DFT results

Hg2Mo5O16 (P2/c) was studied in r2SCAN, where its VB1–VB2 splitting equals 0.00 eV. Within r2SCAN, PtCrRhO6 (P-31c) is found to have a fractional change in magnetic moment per fractional change in volume of 0.89 and a hydrostatic bulk modulus of 236 GPa. Within HSE12s+SOC, Hf2CB (I4_1/amd) is found to have a density of states within about 0.2 eV of the Fermi energy of 0.295 states/eV per atom. Sr2Pt3AgAl4 (P-4m2) was studied in r2SCAN, where its E_form equals -0.87 eV per atom. Within r2SCAN, Ca8RhBi2 (C2/m) is found to have a calculated band gap with SOC of 0.00 eV. Within HSE06, Ga2Al2N3As (Cmm2) is found to have an E_form of -0.55 eV per atom. Within r2SCAN, a random alloy of Ca2Sr2IrO6 (R-3c) is found to have a mixing energy per atom (ΔE_mix) of 17.0 meV/atom, a ΔH_mix/[x(1 − x)] of 0.187 eV per shared site, a net magnetic spin moment μ_spin of 0.09 μB/atom, a ρ of 5.95 g/cm3 and an excess volume over the linear Vegard interpolation between end members of 0.4 %. Y2Rh3Ge5 (Ibam) was studied in r2SCAN, where its hydrostatic bulk modulus equals 133 GPa. N on S's site in Cu2HgIn2S5 (Cm) (site 2a at 0.29 0 0.53) was studied in HSE06, where its acceptor ionization energy (0/-) equals 0.03 eV and its (0/-) thermodynamic transition level below the conduction band edge equals 0.72 eV. Within PET-OMat-S (machine-learned potential), LaPtGe2 (Cmcm) is found to have a volume of 21.5 Å^3/atom. A neutral Nb-on-Zr antisite in Zr2NbPt9 (P4/mmm) (24-atom cell) was studied in PBEsol, where its density of states within about 0.4 eV of the Fermi energy equals 0.810 states/eV per atom. Within r2SCAN, Ra3SrCa2W2O12 (R3) is found to have an E_form of -3.01 eV per atom.